Computed values

According to HSE06, rhombohedral BiGeTe₃ (space group #148) has a unit cell volume (hexagonal axes, Z = 6) of 1095 Å³.
At the PET-MAD-S 1.6 (machine-learned potential) level, orthorhombic La₃PdPt₃Ga₄ (space group #44) shows a unit cell volume of 471.1 Å³ and a number of formula units Z of 2.
According to r2SCAN, orthorhombic LaYPt₂ (space group #38) has a unit cell volume (Z = 2) of 189.5 Å³ and a volume per atom of 23.69 Å³.
At the PBE level, trigonal NbMo₃N₄ (space group #164) shows a unit cell volume (8 atoms) of 82.21 Å³.
At the HSE06 level, monoclinic NbMo₅CN₅ (space group #6) shows a unit cell volume (12 atoms) of 120.3 Å³ and a volume per atom of 10.02 Å³.
At the r2SCAN+D3(BJ) level, CsAgSi2 (space group P42/mmc) shows a unit cell volume (Z = 2) of 363.1 Å³ and a volume per atom of 45.39 Å³.
At the GFN1-xTB (tight binding) level, orthorhombic GaAlPAs (space group #25) shows a unit cell volume of 88.82 Å³, a number of formula units Z of 1 and a volume per atom of 22.21 Å³.
At the r2SCAN level, tetragonal Ti₂Cu (space group #139) shows a unit cell volume (Z = 2) of 91.20 Å³.